DFT results

According to r2SCAN, KBaInWO6 (space group F-43m) has a M_tot of 0.00 μB per formula unit. According to r2SCAN, trigonal Mg4HfAl3B4 (space group P3m1) has a M_tot of 0.00 μB per formula unit. At the optB88-vdW level, trigonal MnZnTe2 (space group P-3m1) (remark: not the ground state) shows a M_tot of 4.78 μB per formula unit. At the r²SCAN+rVV10 level, MnCrSi2N4 (space group P21) shows a M_tot of 0.00 μB per formula unit.